r²SCAN+rVV10 run on CsIn2PuBr6 [P1] finished: magnetization M = 0.50 μB per atom
HSE run on Sr2SF2 [P-3m1] finished: theoretical minimum direct band gap = 4.68 eV